Calculated properties

| compound | symmetry | functional | remark | result |
|---|---|---|---|---|
| FeAlTiO5 | C2/m | r2SCAN+U | - | conventional cell volume 348.2 Å³; number of atoms in the cell 32 |
| Cu6SbAsSe8 | Amm2 | r²SCAN | - | unit cell volume (32 atoms) 705.2 Å³ |
| Li2V3WO8 | C2/c | PBE+U | - | unit-cell volume (Z = 4) 635.0 Å³ |
| Li2Rh2B | P4/mbm | r²SCAN | - | conventional cell volume 129.2 Å³; number of atoms in the cell 10 |
| MgNiZn2 | F-43m | r²SCAN | - | conventional cell volume 218.4 Å³; number of formula units Z 4 |
| Na | Im-3m | GGA-PBEsol | - | unit cell volume 72.62 Å³; number of atoms in the cell 2; volume per atom 36.31 Å³ |
| ZnSiO3 | R-3c | GGA-PBEsol | - | unit-cell volume (hexagonal axes) 318.1 Å³; number of atoms in the cell 30; volume per atom 10.60 Å³ |
| GaAl3Sb4 | Pmm2 | DFT-LDA | - | cell volume V 225.9 Å³; number of formula units Z 1 |
| SrPb2MnCl8 | P2/m | r2SCAN+U+rVV10 | - | volume of the conventional unit cell (Z = 1) 348.2 Å³ |
| TaCu | R-3m | ADP (force field) | doubtful: it relaxed to a cell whose proportions differ from the given one's by over 8% | conventional cell volume (hexagonal axes) 96.20 Å³; number of atoms in the cell 6; volume per atom 16.03 Å³ |
| BaGaGe | P-6m2 | OFR2 | - | cell volume V (3 atoms) 80.32 Å³; volume per atom 26.77 Å³ |
| NiPtBi2 | P-3m1 | GGA-PBEsol | - | unit-cell volume (4 atoms) 82.99 Å³ |